{"compound": "CdAlInGeSbAs3", "space_group": "P1", "method": "WC", "remark": "doubtful: it includes the strain energy of another functional's geometry", "energy of formation [eV/atom]": -0.13}